Computed values

| Formula | Symmetry | System | Theory | Average isomer shift relative to a ¹⁸⁹Ir source [mm/s] |
|---|---|---|---|---|
| triclinic Ra₂Os₇O₁₈ | No. 2 | 189Os Mössbauer spectrum | r²SCAN | 0.37 |